When Sr2YCoO6 (I4/mmm) is calculated with r2SCAN+U shifted to the HSE06 gap, the ordinary refractive index at 589 nm is 2.97 and the c-axis refractive index at 589 nm is 3.35.